Simulation summary

1T-HfSe2 (space group P-3m1); LDA; cell volume V (Z = 1): 69.94 Å³
Sc3ZrO6 (space group P21/m); r²SCAN; unit-cell volume: 221.4 Å³; number of atoms in the cell: 20
Ge$_2$Mn$_2$Nb (space group I4/mmm); r²SCAN; volume of the conventional unit cell (10 atoms): 150.2 Å³
Mg2Nb2O7 (space group C2/m); HISS+SOC; unit-cell volume: 293.6 Å³; number of atoms in the cell: 22; volume per atom: 13.34 Å³
Fe2Hf3Si4 (space group C2/m); MACE-MPA-0 (machine-learned potential); cell volume V (Z = 2): 268.8 Å³
H$_2$NaPt (space group P4/mmm); r²SCAN; unit-cell volume (Z = 1): 44.48 Å³
Hf3TaW2N6 (space group P-6); PBE; volume of the conventional unit cell (12 atoms): 140.9 Å³; volume per atom: 11.74 Å³
Lu$_7$Pd$_2$Te$_2$ (space group Imm2); PBE; unit cell volume: 568.0 Å³; number of atoms in the cell: 22; volume per atom: 25.82 Å³